Computed values

Li₂SO₄ (space group Cmcm) by r2SCAN meta-GGA => effective mass of holes in the a direction 1.8 m_e, mh* along c 2.7 m_e, b-axis hole effective mass 3.5 m_e
CuZn₄(TeO₃)₄Cl₂ (space group P-1) by r2SCAN meta-GGA => effective mass of holes at 19° to the a-axis 6.7 m_e, m*h (18° off [111]) 14 m_e
Na₂PbHfTe₄ (space group P2/m) by r2SCAN+rVV10 => hole eff. mass (5° from bc-plane normal) 0.25 m_e, b-axis hole effective mass 0.69 m_e, hole mass 5° off the c-axis 1.8 m_e
Mn₃O₄F₂ (space group P2₁/c) by r2SCAN+U => hole eff. mass (7° from bc-plane normal) 3.1 m_e, b-axis hole effective mass 3.3 m_e, hole mass 7° off the c-axis 5.7 m_e
Tl₂CoBr₄ (space group P2₁/m) by r2SCAN+U+rVV10 => hole eff. mass (18° from bc-plane normal) 1.3 m_e, b-axis hole effective mass 4.7 m_e, hole mass 18° off the c-axis 5.1 m_e
C₂₀H₁₈I₄N₄O₂ (space group P-1) by r2SCAN+rVV10 => effective mass of holes in the a direction 0.059 m_e, effective mass of holes at 7° to the ab-plane normal 4.8 m_e
C11H16Cl2N2OPdS (space group P-1) by r2SCAN+rVV10 => m*h (7° off [011]) 9.4 m_e, m*h (12° off [01−1]) 22 m_e, hole eff. mass (12° from bc-plane normal) 41 m_e
Rb₃Ho₂YS₆ (space group C2/m) by r2SCAN+rVV10 => b-axis hole effective mass 0.65 m_e, effective mass of holes in the a direction 0.65 m_e, out-of-plane hole effective mass (⊥ ab) 4.5 m_e
C₆H₆CuIN₂O (space group P2₁/c) by r2SCAN+rVV10 => b-axis hole effective mass 0.46 m_e
RbKTe₂ (space group P-62m) by r2SCAN+rVV10 => ab-plane hole mass 2.5 m_e, mh* along c 0.71 m_e
V₅W₃O₂₀ (space group P1) by r2SCAN+U => effective mass of holes at 2° to the b-axis 2.1 m_e, effective mass of holes at 3° to the a-axis 6.8 m_e, effective mass of holes at 3° to the ab-plane normal 12 m_e
Ba2MgSb2 (space group Cmc21) by r2SCAN+rVV10 => effective mass of holes in the a direction 0.34 m_e, b-axis hole effective mass 0.85 m_e, mh* along c 1.1 m_e
Fr₂NbOF₅ (space group I4mm) by r2SCAN meta-GGA => ab-plane hole mass 24 m_e
Ho₂HfS₅ (space group Pnma) by r2SCAN meta-GGA => mh* along c 0.54 m_e, b-axis hole effective mass 0.81 m_e, effective mass of holes in the a direction 0.97 m_e
C7H6N4NiS2 (space group P21/c) by r2SCAN+rVV10 => b-axis hole effective mass 1.7 m_e
RbTl₃In₂Br₆ (space group C2/m) by r2SCAN+rVV10 => m*h (3° off [10−1]) 0.49 m_e, m*h (3° off [101]) 0.63 m_e, b-axis hole effective mass 0.93 m_e
Ca₄ZnFe₃Si₈O₂₄ (space group P2) by r2SCAN+U => effective mass of holes in the a direction 5.9 m_e
alpha-Mg₂V₂O₇ (space group P2₁/c) by r2SCAN meta-GGA => b-axis hole effective mass 5.2 m_e, mh* along c 6.3 m_e, effective mass of holes normal to the (100) plane 9.3 m_e
C₁₄H₁₄N₄O₂ (space group P-1) by r2SCAN+rVV10 => hole effective mass mh* at 21° from the b* axis 35 m_e
In₂CrF₅ (space group P-1) by r2SCAN+U => m*h (5° off [1−10]) 0.39 m_e, m*h (13° off [110]) 0.87 m_e, effective mass of holes at 6° to the ab-plane normal 1.5 m_e
C₆H₁₂N₂NiO₆ (space group P2₁) by r2SCAN+U+rVV10 => effective mass of holes at 23° to the a-axis 3.1 m_e, b-axis hole effective mass 10 m_e, m*h (6° off [101]) 15 m_e
PrSm3S6 (space group P21/m) by r2SCAN+rVV10 => m*h (2° off [10−1]) 0.36 m_e, b-axis hole effective mass 1.4 m_e, m*h (4° off [101]) 1.9 m_e
Cs3Zr7BCl20 (space group R-3c) by r2SCAN+rVV10 => ab-plane hole mass 8.3 m_e, mh* along c 6.6 m_e
SrPdO3 (space group Cmcm) by r2SCAN meta-GGA => mh* along c 1.1 m_e, effective mass of holes in the a direction 3.2 m_e